First-principles data

When Ca6GeO8 [Fm-3m] is calculated with HISS, the theoretical largest spacing between adjacent energy levels near the Fermi level is 5.227 eV and the theoretical highest occupied to lowest unoccupied eigenvalue gap is 5.227 eV.
We ran r2SCAN+rVV10 on Cs5GeAs3 [Pnma] and found that its per-axis rms displacement of Cs atoms from equilibrium at 298 K is 0.177 angstrom, its per-axis rms displacement of Ge atoms from equilibrium at 298 K is 0.129 angstrom and its per-axis rms displacement of As atoms from equilibrium at 298 K is 0.153 angstrom.
When Y3In3PaSe8 [R-3m] is calculated with r2SCAN+rVV10, the ΔEf is -1.51 eV atom⁻¹.
We ran r2SCAN+rVV10 with HSE06 band edges on Sr on Ag's site in AgCuCdSnSe4 [I-4] (in the growth that favours it most) and found that its energy of defect formation with the Fermi level at the gap centre is 1.45 eV.
We ran PBEsol on the Ga(Ni) defect in δ-Al3Ni2 (site fraction 1/12) and found that its electronic DOS in a window of about ±0.4 eV centered on the Fermi energy is 0.244 states/eV per atom.
We ran r2SCAN on Ho3GaO6 [Cmc21] (at T = 300 K) and found that its median mean free path of heat-carrying phonons is 70 nm, its median vg of heat-carrying phonons is 2.7 km s⁻¹ and its median relaxation time τ of the heat carriers is 21 ps.
We ran rMS-RPBEl on TiWMoIr [F-43m] and found that its ΔEf is -0.34 eV atom⁻¹.
When Zr2Cu2Al [Cmmm] is calculated with r2SCAN, the interband ε2 at 3 eV is 12 and the interband ε2 at 5 eV is 8.2.
We ran PBEsol on PtPdNi2Ge4 [Pm] and found that its electronic DOS in a window of about ±0.4 eV centered on the Fermi energy is 0.330 states/eV per atom.
We ran r2SCAN on Nb5Pd2 [I4/mmm] and found that its reflectance at a wavelength of 450 nm is 55 %, its reflectance at a wavelength of 550 nm is 58 %, its reflectance at a wavelength of 633 nm is 58 % and its reflectance at a wavelength of 650 nm is 58 %.
We ran r2SCAN+U shifted to the HSE06 gap on HfV2MoO6 [R3] and found that its theoretical absorption onset relative to the band gap is 0.13 eV, its direct optical absorption onset E_onset at 10 μm⁻¹ is 2.07 eV, its absorption coefficient at 589 nm from direct transitions is 44 per μm and its η_max of an ideal 0.5 μm thick solar cell (direct transitions only) is 14.4 %.
We ran PBEsol on Co4Ni [I4/m] and found that its resistivity ρ at 300 K is 2.2 uOhm cm.